Calculated properties

CuCd2ScTe4 (space group I-42m) by DFT-r2SCAN => cell volume V 524.1 Å³, number of atoms in the cell 16
hexagonal C2PSnTi4 (space group No. 187) by DFT-r2SCAN => unit cell volume (Z = 1) 109.9 Å³